| crystal | symmetry | functional | result |
|---|---|---|---|
| Sc2CS | No. 194 | r2SCAN meta-GGA | mean Bader charge (Sc) 1.78 e; mean Bader charge (C) -2.17 e; mean Bader charge (S) -1.39 e |
| ZrPdAgIn | F-43m | r2SCAN meta-GGA | mean Bader charge (Zr) 1.61 e; mean Bader charge (Pd) -1.12 e; mean Bader charge (Ag) -0.66 e; mean Bader charge (In) 0.17 e |